When a (110) slab of HgGa₂S₄ (I4̄) is calculated with r²SCAN+rVV10 (remark: a learned potential puts a cut that couldn't be used 0.12 J/m² lower), the surface semilocal IP is 7.14 eV and the surface electron affinity at the semilocal level is 4.98 eV.
We ran r²SCAN+rVV10 on the (001) surface of Cd4(SH)S3Cl (P21/m) and found that its surface semilocal IP is 6.25 eV and its surface electron affinity at the semilocal level is 4.30 eV.
When the (110) surface of CsH (Pm-3m) (atoms: as cut) is calculated with r²SCAN+rVV10, the surface semilocal IP is 3.45 eV and the surface electron affinity at the semilocal level is 0.33 eV.